Computed values

At the r²SCAN+rVV10 level, Fm-3m Al(100) on Fd-3m ZnGa2O4(100), fit 4 shows a minimum distance across the interface d_min of 1.77 angstrom.

According to PBEsol, CsCl-type SrTe (pressure: 2 GPa) has a volume of 30.9 Å^3/atom.